First-principles data

LaTi2Ir2 (I4/mmm) by r²SCAN -> cell volume (Z = 2) 200.4 Å³
InGa3AlP5 (Cm) by r²SCAN -> cell volume (20 atoms) 426.5 Å³
Rb2TiTeS2 (Cmcm) by HSEsol -> cell volume (Z = 4) 723.1 Å³, volume per atom 30.13 Å³
ordered Ga0.4Al0.6N (R3m) by PBEsol -> cell volume (hexagonal axes, 30 atoms) 325.0 Å³, volume per atom 10.83 Å³
Na2CdS2 (P3m1) by SOGGA -> cell volume (5 atoms) 107.8 Å³
RbCaH2F (P4/mmm) by PBEsol -> cell volume 88.37 Å³, number of atoms in the cell 5
ordered Ta0.5Nb0.5N (C2) by PBE -> cell volume 261.8 Å³, number of atoms in the cell 24
Ti2Ru2Si (R-3m) by r²SCAN -> cell volume (hexagonal axes, 15 atoms) 207.0 Å³
InAl4GaSe5S (Cm) by PET-OMAD-S+D3(BJ) (machine-learned potential) -> cell volume 560.9 Å³, number of atoms in the cell 24
Sr8Mn8O21 (P2/m) by r2SCANh -> cell volume (Z = 1) 447.0 Å³
Ba3Sb2O (Pbam) by r²SCAN -> cell volume (24 atoms) 821.8 Å³
ZnMnZrS4 (Imma) by r²SCAN -> cell volume (Z = 4) 572.0 Å³
KTcO(PO4) (C2/m) by r²SCAN -> cell volume 396.8 Å³, number of atoms in the cell 32
W3Pt6Co2Cu (Cmmm) by EAM (force field) -> cell volume 351.8 Å³, number of atoms in the cell 24
Sr2Mg2ZnGa3Si4 (Cm) by HSE06 -> cell volume (24 atoms) 494.9 Å³
LiPdVO4 (Imma) by r²SCAN -> cell volume 354.5 Å³, number of atoms in the cell 28, volume per atom 12.66 Å³
low-temperature GeS2 (Fdd2) by r2SCAN+rVV10 -> cell volume (Z = 24) 1824 Å³, volume per atom 25.34 Å³
CsPd2P2 (I4/mmm) by PBEsol -> cell volume (10 atoms) 232.7 Å³, volume per atom 23.27 Å³
LaSn2 (Fd-3m) by PET-OMat-S (machine-learned potential) -> cell volume 697.7 Å³, number of atoms in the cell 24, volume per atom 29.07 Å³
Zr6C5 (C2/m) by r²SCAN -> cell volume (22 atoms) 315.5 Å³
ThMnCo4 (P63/mmc) by r²SCAN -> cell volume 176.4 Å³, number of formula units Z 2
Na2ZnSnCl6 (R3) by PET-MAD-S 1.6 (machine-learned potential) -> cell volume (hexagonal axes) 747.1 Å³, number of atoms in the cell 30, volume per atom 24.90 Å³
RbCrSe2O6 (P63mc) by PBE+U -> cell volume (20 atoms) 338.6 Å³
TaW2 (Fmmm) by EAM (force field) -> cell volume (Z = 4) 197.4 Å³, volume per atom 16.45 Å³